We ran r²SCAN on HfZrP2S2 in Imm2 (remark: metallic, and in good metals electrons carry most of the heat) and found that its ratio of bulk to shear moduli (K/G) is 1.54, its longitudinal acoustic velocity is 6.13 km s⁻¹, its S-wave velocity V_S is 3.61 km s⁻¹, its Debye-averaged speed of sound is 4.00 km s⁻¹, its θ_D is 456 K and its κ_min is 1.1 W m⁻¹ K⁻¹.